First-principles data

MgTi3N4 (No. 221) was studied in r²SCAN, where its area-averaged γ of the equilibrium crystal shape (ECS) equals 1.369 J/m^2, its Wulff area fraction of the main facet family equals 100 %, its equilibrium morphology flatness equals 1, its elongation of the Wulff shape equals 1, its degree of sphericity of the equilibrium crystal habit equals 0.81 and its energy of formation of a 5 nm nanocrystal equals -1.642 eV atom⁻¹.
HfNb2Mo (No. 216) was studied in r²SCAN, where its area-averaged γ of the equilibrium crystal shape (ECS) equals 2.23 J/m^2, its Wulff area fraction of the main facet family equals 42 %, its equilibrium morphology flatness equals 1, its elongation of the Wulff shape equals 1, its degree of sphericity of the equilibrium crystal habit equals 0.97 and its energy of formation of a 5 nm nanocrystal equals 0.353 eV atom⁻¹.
CsInB2N2 (No. 187) was studied in r2SCAN+rVV10, where its area-averaged γ of the equilibrium crystal shape (ECS) equals 0.31 J/m^2, its Wulff area fraction of the main facet family equals 82 %, its equilibrium morphology flatness equals 8.1, its elongation of the Wulff shape equals 1 and its degree of sphericity of the equilibrium crystal habit equals 0.48.
CsMo20Sb8P16 (P-6m2) was studied in r2SCAN+rVV10, where its area-averaged γ of the equilibrium crystal shape (ECS) equals 0.59 J/m^2, its Wulff area fraction of the main facet family equals 76 %, its equilibrium morphology flatness equals 6.05, its elongation of the Wulff shape equals 1, its degree of sphericity of the equilibrium crystal habit equals 0.56 and its energy of formation of a 5 nm nanocrystal equals -0.362 eV atom⁻¹.